DFT results

r2SCAN+rVV10 run on monoclinic Na2 Pa1 Te3 (C2/m) finished: energy above the convex hull = 0.0 meV per atom, cohesive energy Ec = 3.94 eV per atom, density = 5.66 g/cc
r2SCAN run on NaScB14 (Imma) finished: energy above the convex hull = 0.0 meV per atom, cohesive energy Ec = 6.00 eV per atom, density = 2.78 g/cc
r2SCAN+U run on monoclinic Cu1 O9 Sr3 Ta2 (C2/m) finished: energy above the convex hull = 4 meV per atom, density = 7.12 g/cc, heat of formation with spin-orbit effects included = -3.052 eV per atom
r2SCAN run on Fr2NaRh3F12 (R-3m) finished: energy above the convex hull = 0.0 meV per atom, density = 5.55 g/cc, heat of formation with spin-orbit effects included = -2.268 eV per atom